Computed values

Within r2SCAN meta-GGA, Sr3P14 (strontium phosphide) (P2_1/c) is found to have a K_0 of 25 GPa.
YTi4N6 (yttrium titanium nitride) (Cmcm) was studied in r2SCAN meta-GGA, where its K_0 equals 238 GPa.
Within r²SCAN+rVV10, SrGeSe2 (Cc) is found to have a K_0 of 29 GPa.
Nb6ZnBi2 (P-62m) was studied in r2SCAN meta-GGA, where its K_0 equals 137 GPa.
Within r2SCAN meta-GGA, La2Pd3Ge2 (lanthanum palladium germanide) (C2/m) is found to have a K_0 of 97 GPa.
intermetallic PtSn4 (Ccce) was studied in r2SCAN meta-GGA, where its K_0 equals 71 GPa.
Within r²SCAN+rVV10, CuHg2AlTe4 (Pmn21) is found to have a K_0 of 49 GPa.
Within r2SCAN meta-GGA, Mg14SiSb (P-6m2) is found to have a K_0 of 44 GPa.